When ZrN (space group P63/mmc, No. 194) is calculated with DFT-r2SCAN, the unit cell volume is 96.64 Å³, the number of formula units Z is 4 and the volume per atom is 12.08 Å³. When BaIn2O4 (space group P21/c) is calculated with PBE+D3, the unit cell volume is 840.6 Å³ and the number of atoms in the cell is 56. When ZnFe2GeN4 (space group R-3m) is calculated with DFT-r2SCAN, the unit cell volume (hexagonal axes, 48 atoms) is 495.4 Å³. When Li2MgCdSb2 (space group P-4m2, No. 115) is calculated with r2SCAN+D3(BJ), the unit cell volume is 144.3 Å³, the number of formula units Z is 1 and the volume per atom is 24.05 Å³.